Computed values

Compound	Space group	Theory	Result
Cd₂Sn₂SbP₃	C2	r²SCAN+rVV10	density-of-states mass of conduction electrons 0.055 m₀; effective conduction band density of states (300 K) 3.2e+17 per cm³; splitting between the lowest and second-lowest conduction bands 1.07 eV; mh 0.38 m₀; hole density-of-states effective mass 0.48 m₀; VB effective density of states at room temperature 8.2e+18 per cm³
SrSnP	P4/nmm	rVV10	DOS within ~0.2 eV of EF 0.284 states/eV per atom